Calculated properties

Compound & Space group & Case & Functional & Result \\
\hline
La5Si2P2 & Cmce & neutral phosphorus-site vacancy (V(P)), P-rich limit & r2SCAN+rVV10 & formation energy without structural relaxation 4.32 eV; total magnetic moment change ΔM 1.7 μ_B \\
LaCrSe3 & Pnma & neutral selenium-site vacancy (V(Se)), Wyckoff position 4c at (0.49, 0.25, 0.11), Se-rich limit & r2SCAN & formation energy without structural relaxation 2.94 eV; total magnetic moment change ΔM 2 μ_B \\
B19 WIr & Pmma & neutral iridium-site vacancy (V(Ir)), Ir-rich limit & r2SCAN & formation energy without structural relaxation 4.03 eV; total magnetic moment change ΔM 0.0 μ_B \\
alpha′-Ag3In & - & neutral indium-site vacancy (V(In)), In-rich limit & r2SCAN & formation energy without structural relaxation 0.94 eV; total magnetic moment change ΔM 0.0 μ_B \\
TiAuAl & P6_3/mmc & neutral titanium-site vacancy (V(Ti)), Ti-rich limit & r2SCAN & formation energy without structural relaxation 1.74 eV; total magnetic moment change ΔM 1.3 μ_B \\
NdRhIn5 & P4/mmm & neutral rhodium-site vacancy (V(Rh)), Rh-rich limit & r2SCAN & formation energy without structural relaxation 2.21 eV; change in total magnetic moment excluding 4f moments 0.0 μ_B \\
RhBi2 & P21/c & neutral Bi vacancy, site 4e at 0.35 0.64 0.13, Bi-rich & r2SCAN & formation energy without structural relaxation 2.66 eV; total magnetic moment change ΔM 0.0 μ_B \\
Y3Ir2Ge3 & Cmcm & neutral yttrium-site vacancy (V(Y)), Wyckoff position 8f (0, 0.41, 0.11), in the Y-rich limit & r2SCAN & formation energy without structural relaxation 4.25 eV; total magnetic moment change ΔM 0.0 μ_B \\
Pd5Al3 & Pbam & neutral Al vacancy, site 4h at 0.16 0.86 0.5, Al-rich & r2SCAN & formation energy without structural relaxation 2.27 eV; total magnetic moment change ΔM 0.0 μ_B \\
lithium tantalate & P-1 & neutral oxygen-site vacancy (V(O)), Wyckoff 2i, x = 0.46, y = 0.76, z = 0.11, oxygen-rich growth & r2SCAN & formation energy without structural relaxation 6.38 eV; total magnetic moment change ΔM 0.0 μ_B \\
stannite Cu2HgSnS4 & - & neutral sulfur-site vacancy (V(S)), S-rich limit & r2SCAN & formation energy without structural relaxation 2.69 eV; total magnetic moment change ΔM 0.0 μ_B \\
Ba3Al2Ge2 & Immm & neutral Ge vacancy, Ge-rich & r2SCAN & formation energy without structural relaxation 2.83 eV \\
Ba3InRu2O9 & P63/mmc & neutral Ba vacancy, site 4f at 1/3 2/3 0.09, Ba-rich & r2SCAN & formation energy without structural relaxation 8.04 eV; total magnetic moment change ΔM 2 μ_B \\
Ag2MgInF7 & Imma & neutral In vacancy, In-rich & r2SCAN & formation energy without structural relaxation 12.11 eV; total magnetic moment change ΔM 3 μ_B \\
Mn2Pd7Au3 & Fmmm & neutral Mn vacancy, Mn-rich & r2SCAN & formation energy without structural relaxation 2.52 eV; total magnetic moment change ΔM 5.1 μ_B \\
Sr8Al7 & P2_13 & neutral aluminum-site vacancy (V(Al)), Al-rich growth, Wyckoff site 12b at x = 0.0, y = 0.33, z = 0.06 & r2SCAN & formation energy without structural relaxation 1.23 eV; total magnetic moment change ΔM -2.8 μ_B \\
β1-Cu3Al & - & neutral copper-site vacancy (V(Cu)), Wyckoff position 8c at (0.25, 0.25, 0.25), Cu-rich limit & r2SCAN & formation energy without structural relaxation 0.94 eV; total magnetic moment change ΔM 0.0 μ_B \\
SnSeS & P6_3mc & neutral selenium-site vacancy (V(Se)), Se-rich limit & r2SCAN+rVV10 & formation energy without structural relaxation 2.33 eV; total magnetic moment change ΔM 0.0 μ_B \\
Y6Pd2Ag & Immm & neutral Pd vacancy, site 4i at 0 0 0.37, Pd-rich & r2SCAN & formation energy without structural relaxation 2.37 eV \\
La2MnZrS6 & P2_1/c & neutral lanthanum-site vacancy (V(La)), La-rich limit & r2SCAN & formation energy without structural relaxation 9.23 eV; total magnetic moment change ΔM 1 μ_B \\
TiAl2 & Cmmm & neutral Al vacancy, site 2a at 0 0 0, Al-rich & r2SCAN & formation energy without structural relaxation 2.12 eV; total magnetic moment change ΔM 0.0 μ_B \\
anti-Ruddlesden–Popper Ba4As2O & I4/mmm & neutral barium-site vacancy (V(Ba)), Wyckoff position 4c at (0, 0.5, 0), Ba-rich limit & r2SCAN+rVV10 & formation energy without structural relaxation 5.02 eV; total magnetic moment change ΔM 0.0 μ_B \\
La8PTe4S3 & R-3m & neutral tellurium-site vacancy (V(Te)), Te-rich growth, Wyckoff site 3b at x = 0, y = 0, z = 0.5 & r2SCAN+rVV10 & formation energy without structural relaxation 4.37 eV \\
AuAl & P2_1/m & neutral gold-site vacancy (V(Au)), Wyckoff position 2e at (0.19, 0.25, 0.51), Au-rich limit & r2SCAN & formation energy without structural relaxation 1.75 eV \\